Computed values

According to DFT (PBEsol), Hg2PdCu3 (P-3m1, #164) has a softest optical mode frequency at q = 0 (negative if unstable) of 58.72 cm-1.

According to r²SCAN+rVV10 with HSE06 band edges, a Ga-on-Cu antisite (GaCu) in chalcopyrite CuGaTe2 (I-42d, #122) (remark: further charges may be stable) has a 0–0 transition energy for hole capture starting from charge state +1 of 0.88 eV, a relaxation energy for hole capture in charge state +1 of 0.25 eV, a mean phonon energy ħω for hole capture at q = +1 of 16 meV, a S (Huang–Rhys, lower bound) for h⁺ capture at q = +1 of 15.6, a classical barrier for nonradiative hole capture in charge state +1 of 0.41 eV and a peak emission energy Eem for hole capture at charge +1 (if radiative) of 0.64 eV.

At the hybrid DFT (HSE06) level, interstitial Se (Se_i) in ordered SrSe0.2S0.8 (C2/m, #12) (remark: further charges may be stable) shows a charge-state transition level (2+/0) referenced to the VBM of 0.49 eV and a charge-state transition level (2+/0) under the CBM of 2.81 eV.

According to DFT (r2SCAN), Ca2CuAl (Amm2, #38) has an unscreened free-electron (Drude) plasma energy of 4.81 eV, a lowest bare plasma energy over all polarisations of 2.97 eV, a lowest-energy plasmon of 10.62 eV, a LSPR quality factor −ε′/ε″ (λ = 633 nm) of 0.95, an opaque-surface solar absorptance α_sol of 33 % and a visible transmittance T_vis at a film thickness of 10 nm of 42 %.

At the DFT (r2SCAN) level, V11Pt (Immm, #71) shows a CIE 1976 lightness of 80, an a* of 1, a CIE b* of 2 and a C* (CIELAB color) of 3.

According to r²SCAN+rVV10, PbZnTe2 (Amm2, #38) has a DOS within ~0.2 eV of EF of 0.435 states/eV per atom.

At the PBEsol+DMFT level, Nb2Mn3Ge (P6_3/mmc, #194) shows a largest long-lived d-shell local moment in the paramagnetic state of 1.046 Bohr magnetons and a largest instantaneous d-shell magnetic moment of 2.215 Bohr magnetons.

According to DFT (PBEsol), Fe3CoPtNi7 (Pmmm, #47) has a longitudinal sound speed in the polycrystalline material of 6.026 km s⁻¹, a polycrystalline transverse sound velocity of 3.296 km s⁻¹ and a θD from elastic constants of 491.0 K.

At the r²SCAN+rVV10 level, TlPaS3 (R-3, #148) shows an average net Bader charge per Tl atom of 0.68 e, an average net Bader charge per Pa atom of 2.35 e and an average net Bader charge per S atom of -1.01 e.

According to DFT (r2SCAN), SrPdGa3 (Cmcm, #63) has a Sr-4d N(EF) per eV per Sr atom of 0.27, a Pd-4d N(EF) per eV per Pd atom of 0.17, a Ga-4s N(EF) per eV per Ga atom of 0.034 and a Ga-4p N(EF) per eV per Ga atom of 0.24.

At the r²SCAN + SOC level, electron transport in DySBr (Pmmn, #59) shows a peak relaxation-time-normalized power factor at 300 K of 21 ×10¹⁰ W/(m K² s), a peak relaxation-time-normalized power factor at 600 K of 56 ×10¹⁰ W/(m K² s) and a peak relaxation-time-normalized power factor at 900 K of 85 ×10¹⁰ W/(m K² s).

At the r²SCAN+rVV10 level, CsTlSiSe3 (P-1, #2) shows an E_above_hull of 0.0 meV per atom, a cohesive energy (E_coh) of 3.56 eV atom⁻¹, a ρ of 5.13 g/cm^3 and an energy of formation including the spin-orbit interaction of -0.857 eV atom⁻¹.

At the r²SCAN+U+rVV10 level, FeCrO2F2 (Pmm2) shows an electron effective mass along a of 1.4 m₀.

At the DFT (r2SCAN) level, the (100) β-NaGaO2 surface shows an adsorption energy E_ads of CO on a surface metal or metalloid cation of -0.33 eV.

At the DFT (r2SCAN) level, LaZn10Al2 (Fmmm, #69) shows a stiffness matrix element C11 of 129 GPa, a stiffness matrix element C12 of 59.6 GPa, a stiffness matrix element C13 of 54.5 GPa, a stiffness matrix element C22 of 151 GPa, a stiffness matrix element C23 of 63.5 GPa and a stiffness matrix element C33 of 147 GPa.

According to DFT (r2SCAN), Mg2ZnP2 (P3m1) has a F_vib(50 K) of 40 meV per atom, a F_vib(100 K) of 37 meV per atom, a F_vib(200 K) of 23 meV per atom, a F_vib(298 K) of -2 meV per atom, a F_vib(600 K) of -118 meV per atom and a F_vib(1000 K) of -332 meV per atom.

At the DFT (r2SCAN) level, Pt2Cu5Zn (Pbam, #55) shows a density of states at the Fermi energy of 0.21 per eV per atom.

At the r²SCAN+rVV10 level, K2NaPmBr6 (P2_1/c, #14) shows an electric field gradient Vzz at K of -0.75 ×10²¹ V/m², a K-site field-gradient asymmetry parameter of 0.54, a K NQCC (absolute value) of 1.10 MHz, a maximum potassium nuclear quadrupole resonance (NQR) frequency of 0.576 MHz, an electric field gradient Vzz at Na of 0.167 ×10²¹ V/m² and a Na-site field-gradient asymmetry parameter of 0.65.

At the r²SCAN+rVV10 level, Tl3La2AcTe6 (C2/m, #12) shows an electric field gradient Vzz at La of 0.82 ×10²¹ V/m², a La-site field-gradient asymmetry parameter of 0.25, a La NQCC (absolute value) of 4.07 MHz, a maximum lanthanum nuclear quadrupole resonance (NQR) frequency of 0.866 MHz, an electric field gradient Vzz at Ac of 4.32 ×10²¹ V/m² and an Ac-site field-gradient asymmetry parameter of 0.21.

According to DFT (r2SCAN), V3Cr2Ni (P4/mmm) has a bulk modulus K of 149 GPa.

At the r²SCAN with HSE06 band edges level, O on the Te site (OTe) in CoGeTe (Pbca, #61) (in the growth environment that most promotes this defect) shows an E_form at the VBM (q = +1) of 3.04 eV, an E_form at the VBM (q = 0) of 3.10 eV, an E_form at the VBM (q = -1) of 3.49 eV and an E_form at the VBM (q = -2) of 5.01 eV.

According to DFT (r2SCAN), PuMgRuRh (F-43m, #216) has a ΔHf of -0.36 eV atom⁻¹.

At the r²SCAN shifted to the HSE06 gap + SOC level, ordered Cs0.75K0.25I (Cmmm, #65) shows a refractive index n (λ → ∞) of 1.71, an ε∞ of 2.91, an index of refraction at 589 nm of 1.74, a zero-frequency electronic birefringence Δn(0) of 0.002, an optical birefringence at 589 nm of 0.002 and an Abbe no. of 26.

According to HSE06 with spin-orbit coupling where it matters, averaged at 300 K, over all directions, Sr2CdSbP (Cmc2_1, #36) has an average hole effective mass (HSE06) of 0.49 m₀.